Calculated properties

[DFT (r2SCAN)] tetragonal NaGaS2 [I-42d]: average QTAIM charge of Na = 0.87 e, average QTAIM charge of Ga = 1.34 e, average QTAIM charge of S = -1.10 e
[DFT (r2SCAN)] orthorhombic Rb2LiCuH4 [Fddd]: average QTAIM charge of Rb = 0.79 e, average QTAIM charge of Li = 0.85 e, average QTAIM charge of Cu = 0.07 e, average QTAIM charge of H = -0.62 e
[DFT (r2SCAN)] Ti5NbC5 [C2/m]: average QTAIM charge of Ti = 1.55 e, average QTAIM charge of Nb = 1.90 e, average QTAIM charge of C = -1.93 e
[r2SCAN+rVV10] triclinic C11H19Cl4N3O2Sn [P-1]: average QTAIM charge of N = -1.23 e, average QTAIM charge of H = 0.08 e, average QTAIM charge of Sn = 2.25 e, average QTAIM charge of C = 0.44 e, average QTAIM charge of O = -1.23 e, average QTAIM charge of Cl = -0.62 e
[DFT (r2SCAN)] hexagonal BaZn3 [P6_3/mmc]: average QTAIM charge of Ba = 1.23 e, average QTAIM charge of Zn = -0.41 e
[DFT (r2SCAN)] orthorhombic Ca3Zn3Ga2 [Cmcm]: average QTAIM charge of Ca = 1.34 e, average QTAIM charge of Zn = -0.75 e, average QTAIM charge of Ga = -0.87 e
[DFT (r2SCAN)] orthorhombic V2Ni3Pt [Pmm2]: average QTAIM charge of V = 1.10 e, average QTAIM charge of Ni = -0.40 e, average QTAIM charge of Pt = -0.99 e
[DFT (r2SCAN)] rhombohedral ScTi6Ge4 [R-3m]: average QTAIM charge of Sc = 1.55 e, average QTAIM charge of Ti = 0.93 e, average QTAIM charge of Ge = -1.78 e
[DFT (r2SCAN)] tetragonal Rh2MoIn [P4/mmm]: average QTAIM charge of Rh = -0.66 e, average QTAIM charge of Mo = 0.80 e, average QTAIM charge of In = 0.53 e
[r2SCAN+rVV10] triclinic C11H14AuCl4NOS [P-1]: average QTAIM charge of N = -1.36 e, average QTAIM charge of H = 0.10 e, average QTAIM charge of Au = 0.84 e, average QTAIM charge of C = 0.13 e, average QTAIM charge of O = -1.11 e, average QTAIM charge of S = 0.47 e
[DFT (r2SCAN)] trigonal TlMnAs3S6 [P31c]: average QTAIM charge of Tl = 0.68 e, average QTAIM charge of Mn = 1.27 e, average QTAIM charge of As = 0.86 e, average QTAIM charge of S = -0.75 e
[DFT (r2SCAN)] rhombohedral CaY2Ir9 [R-3m]: average QTAIM charge of Ca = 1.43 e, average QTAIM charge of Y = 1.79 e, average QTAIM charge of Ir = -0.56 e
[DFT (r2SCAN)] rhombohedral LaNb2Fe9 [R-3m]: average QTAIM charge of La = 1.26 e, average QTAIM charge of Nb = 0.88 e, average QTAIM charge of Fe = -0.34 e
[DFT (r2SCAN)] Pt2SnGe2 [C2/m]: average QTAIM charge of Pt = -0.90 e, average QTAIM charge of Sn = 0.78 e, average QTAIM charge of Ge = 0.51 e
[DFT (r2SCAN)] Ba8PtP2 [C2/m]: average QTAIM charge of Ba = 0.74 e, average QTAIM charge of Pt = -1.93 e, average QTAIM charge of P = -2.00 e
[DFT (r2SCAN)] tetragonal Mg5Cu4Ag [P4/mmm]: average QTAIM charge of Mg = 1.55 e, average QTAIM charge of Cu = -1.58 e, average QTAIM charge of Ag = -1.43 e
[r2SCAN+rVV10] triclinic C16H20Mo6N6NiO22 [P-1]: average QTAIM charge of Ni = 1.40 e, average QTAIM charge of Mo = 2.78 e, average QTAIM charge of C = 0.25 e, average QTAIM charge of O = -1.03 e, average QTAIM charge of N = -0.97 e, average QTAIM charge of H = 0.31 e
[DFT (r2SCAN)] CoNiSi4 [P4/mmm]: average QTAIM charge of Co = -1.11 e, average QTAIM charge of Ni = -1.11 e, average QTAIM charge of Si = 0.56 e
[r2SCAN+rVV10] trigonal TlCaBiI6 [P312]: average QTAIM charge of Tl = 0.63 e, average QTAIM charge of Ca = 1.52 e, average QTAIM charge of Bi = 1.22 e, average QTAIM charge of I = -0.56 e
[r2SCAN+rVV10] triclinic C16H24N2NiO14S2 [P-1]: average QTAIM charge of N = 0.28 e, average QTAIM charge of H = 0.37 e, average QTAIM charge of Ni = 1.38 e, average QTAIM charge of C = 0.21 e, average QTAIM charge of O = -1.05 e, average QTAIM charge of S = 0.19 e
[DFT (r2SCAN)] rhombohedral YHf2Fe9 [R-3m]: average QTAIM charge of Y = 1.63 e, average QTAIM charge of Hf = 1.34 e, average QTAIM charge of Fe = -0.48 e
[DFT (r2SCAN)] hexagonal Ta2V3Ir [P6_3/mmc]: average QTAIM charge of Ta = 0.72 e, average QTAIM charge of V = 0.34 e, average QTAIM charge of Ir = -2.45 e
[DFT (r2SCAN)] orthorhombic CoNi2Pd3 [Pmmn]: average QTAIM charge of Co = 0.41 e, average QTAIM charge of Ni = 0.20 e, average QTAIM charge of Pd = -0.27 e
[DFT (r2SCAN)] tetragonal Zr4Cu3 [I4/mmm]: average QTAIM charge of Cu = -0.90 e
[DFT (r2SCAN)] orthorhombic SrLaRu2O6 [Pmn2_1]: average QTAIM charge of Sr = 1.62 e, average QTAIM charge of La = 2.15 e, average QTAIM charge of Ru = 1.66 e, average QTAIM charge of O = -1.18 e
[DFT (r2SCAN)] tetragonal Ga2HfF6 [P4_2/mnm]: average QTAIM charge of Ga = 0.91 e, average QTAIM charge of Hf = 2.91 e, average QTAIM charge of F = -0.79 e
[DFT (r2SCAN)] orthorhombic Ti5Mo2Rh [Pbam]: average QTAIM charge of Ti = 1.06 e, average QTAIM charge of Mo = -1.53 e, average QTAIM charge of Rh = -2.21 e
[DFT (r2SCAN)] LiTaSeS [P63mc]: average QTAIM charge of Li = 0.89 e, average QTAIM charge of Ta = 1.51 e, average QTAIM charge of Se = -1.12 e, average QTAIM charge of S = -1.29 e
[DFT (r2SCAN)] triclinic Li4WO5 [P-1]: average QTAIM charge of Li = 0.90 e, average QTAIM charge of W = 3.09 e, average QTAIM charge of O = -1.34 e
[r2SCAN+rVV10] Tl4PbSe3 [P4/ncc]: average QTAIM charge of Tl = 0.45 e, average QTAIM charge of Pb = 0.88 e, average QTAIM charge of Se = -0.90 e
[DFT (r2SCAN)] Ta2CrMn [Fm-3m]: average QTAIM charge of Ta = 0.52 e, average QTAIM charge of Cr = -0.29 e, average QTAIM charge of Mn = -0.75 e
[r2SCAN+U+rVV10] trigonal CsBaMn2I8 [P-3]: average QTAIM charge of Cs = 0.87 e, average QTAIM charge of Ba = 1.52 e, average QTAIM charge of Mn = 1.16 e, average QTAIM charge of I = -0.59 e